Computed values

Rb₂ZnPH [P2₁/m]; r2SCAN+rVV10; mean atoms-in-molecules (AIM) charge on Rb: 0.75 e; mean atoms-in-molecules (AIM) charge on Zn: 0.43 e; mean atoms-in-molecules (AIM) charge on P: -1.36 e; mean atoms-in-molecules (AIM) charge on H: -0.58 e
TiNi₁₄Ga [P4/mmm]; r2SCAN meta-GGA; mean atoms-in-molecules (AIM) charge on Ti: 1.42 e; mean atoms-in-molecules (AIM) charge on Ni: -0.14 e; mean atoms-in-molecules (AIM) charge on Ga: 0.47 e
C8H3ClN4S4 [P21/c]; r2SCAN+rVV10; mean atoms-in-molecules (AIM) charge on C: 0.12 e; mean atoms-in-molecules (AIM) charge on H: 0.18 e; mean atoms-in-molecules (AIM) charge on N: -0.65 e; mean atoms-in-molecules (AIM) charge on S: 0.32 e; mean atoms-in-molecules (AIM) charge on Cl: -0.18 e
FeCoP4 [P2/m]; r2SCAN meta-GGA; mean atoms-in-molecules (AIM) charge on Fe: 0.37 e; mean atoms-in-molecules (AIM) charge on Co: 0.27 e; mean atoms-in-molecules (AIM) charge on P: -0.16 e
K₄SbBr [C2/c]; r2SCAN+rVV10; mean atoms-in-molecules (AIM) charge on K: 0.75 e; mean atoms-in-molecules (AIM) charge on Sb: -2.09 e; mean atoms-in-molecules (AIM) charge on Br: -0.90 e
RbGdMnSe₃ [Cmcm]; r2SCAN+rVV10; mean atoms-in-molecules (AIM) charge on Rb: 0.82 e; mean atoms-in-molecules (AIM) charge on Gd: 1.85 e; mean atoms-in-molecules (AIM) charge on Mn: 1.02 e; mean atoms-in-molecules (AIM) charge on Se: -1.23 e
Sr₅Mg₄Ga₄ [I4/m]; r2SCAN meta-GGA; mean atoms-in-molecules (AIM) charge on Sr: 1.17 e; mean atoms-in-molecules (AIM) charge on Mg: 1.13 e; mean atoms-in-molecules (AIM) charge on Ga: -2.55 e
NbPt₂Zn [P4/mmm]; r2SCAN meta-GGA; mean atoms-in-molecules (AIM) charge on Nb: 1.24 e; mean atoms-in-molecules (AIM) charge on Pt: -0.91 e; mean atoms-in-molecules (AIM) charge on Zn: 0.58 e
RhP₂ [Pnnm]; r2SCAN meta-GGA; mean atoms-in-molecules (AIM) charge on Rh: 0.00 e; mean atoms-in-molecules (AIM) charge on P: 0.00 e
Pd₆SnSbTe [I4mm]; r2SCAN meta-GGA; mean atoms-in-molecules (AIM) charge on Pd: -0.26 e; mean atoms-in-molecules (AIM) charge on Sn: 0.85 e; mean atoms-in-molecules (AIM) charge on Sb: 0.51 e; mean atoms-in-molecules (AIM) charge on Te: 0.18 e
PrTbYb₂S₆ [P2₁/m]; r2SCAN+rVV10; mean atoms-in-molecules (AIM) charge on Pr: 1.96 e; mean atoms-in-molecules (AIM) charge on Tb: 1.95 e; mean atoms-in-molecules (AIM) charge on Yb: 1.86 e; mean atoms-in-molecules (AIM) charge on S: -1.27 e
YIn(AsO₄)₂ [I-4m2]; r2SCAN meta-GGA; mean atoms-in-molecules (AIM) charge on Y: 2.33 e; mean atoms-in-molecules (AIM) charge on In: 2.13 e; mean atoms-in-molecules (AIM) charge on As: 2.83 e; mean atoms-in-molecules (AIM) charge on O: -1.27 e